Simulation summary

Calculations on C6H6N2OS2 in P21, monoclinic with rVV10 yield a harmonic average of the effective mass of holes over crystal directions of 3.911 m₀.